When CoPd3Cu2Sn6 in P-3m1 is calculated with DFT-r2SCAN, the conventional cell volume is 228.0 Å³ and the number of atoms in the cell is 12.

We ran DFT (LDA) on hexagonal GaPdMg in P-6m2, hexagonal and found that its unit cell volume (3 atoms) is 47.16 Å³ and its volume per atom is 15.72 Å³.

We ran DFT-PBEsol on orthorhombic IrTa in Pnma, orthorhombic and found that its unit-cell volume (8 atoms) is 127.1 Å³ and its volume per atom is 15.89 Å³.

When orthorhombic Sn2CuAu in Imm2, orthorhombic is calculated with PET-MAD-S 1.6 (machine-learned potential), the unit cell volume is 333.6 Å³ and the number of atoms in the cell is 16.

We ran DFT-PBEsol on monoclinic Au2RbCs3P2 in Pm, monoclinic and found that its unit-cell volume (8 atoms) is 260.8 Å³ and its volume per atom is 32.60 Å³.

We ran DFT (LDA) on trigonal SnS in P3m1, trigonal (remark: doubtful: it relaxed to a cell whose proportions differ from the given one's by over 8%) and found that its unit-cell volume is 48.48 Å³, its number of atoms in the cell is 2 and its volume per atom is 24.24 Å³.

We ran DFT-r2SCAN on monoclinic Si3ON3H in Cc, monoclinic and found that its volume of the conventional unit cell is 394.9 Å³ and its number of formula units Z is 4.

We ran DFT-r2SCAN on cubic BaSiF6 in Fm-3m, cubic and found that its unit cell volume is 628.6 Å³ and its number of atoms in the cell is 32.

We ran DFT-PBEsol on trigonal In3PSb2 in P3m1, trigonal and found that its cell volume V is 188.6 Å³ and its number of atoms in the cell is 6.

When trigonal Pd3Rh2Sc4 in P-3m1, trigonal is calculated with DFT-r2SCAN, the cell volume is 151.8 Å³ and the number of formula units Z is 1.

When La6OsI10 in P-1 is calculated with r²SCAN+rVV10, the cell volume (17 atoms) is 706.3 Å³.

When hexagonal TeS in P63mc, hexagonal is calculated with TM, the cell volume is 152.5 Å³, the number of atoms in the cell is 4 and the volume per atom is 38.13 Å³.

When orthorhombic CuTlO in Cmme, orthorhombic is calculated with DFT-PBE, the conventional cell volume (12 atoms) is 251.3 Å³.

When PtS-type PtO is calculated with DFT-PBEsol (remark: doubtful: two programs disagree under PBEsol), the conventional cell volume is 50.68 Å³ and the number of formula units Z is 2.

We ran PET-OMat-S (machine-learned potential) on monoclinic Pb5SnS3TeSe2 in Cm, monoclinic and found that its volume of the conventional unit cell is 702.6 Å³, its number of atoms in the cell is 24 and its volume per atom is 29.28 Å³.

We ran DFT-r2SCAN on Sc4CoGa in C2/c and found that its volume of the unit cell is 493.9 Å³, its number of atoms in the cell is 24 and its volume per atom is 20.58 Å³.

We ran DFT-r2SCAN on rhombohedral CuScSb in R3m, rhombohedral and found that its unit-cell volume (hexagonal axes, 18 atoms) is 359.3 Å³.

We ran r²SCAN+rVV10 on monoclinic NpMgRb2S4 in P2/m, monoclinic and found that its cell volume V (8 atoms) is 206.9 Å³.

When cubic PbOsVLi in F-43m, cubic is calculated with vdW-DF-cx, the unit cell volume (16 atoms) is 249.0 Å³.

When orthorhombic PdMo2Hf3 in Cmmm, orthorhombic is calculated with DFT-r2SCAN, the cell volume V (Z = 2) is 216.4 Å³.

We ran r²SCAN+rVV10 on monoclinic SnU2Tl2Se6 in C2/m, monoclinic and found that its volume of the unit cell (22 atoms) is 693.9 Å³.

When Ba2CdZnO4 in Cm is calculated with DFT-r2SCAN, the unit-cell volume is 265.4 Å³ and the number of formula units Z is 2.

We ran DFT-PBEsol on Sc2TaNbGe2 in P-4m2 and found that its unit-cell volume (6 atoms) is 110.9 Å³.

When orthorhombic Cu2Rb2TeSe in Amm2, orthorhombic is calculated with MACE-MPA-0 (machine-learned potential), the cell volume V is 436.8 Å³ and the number of formula units Z is 2.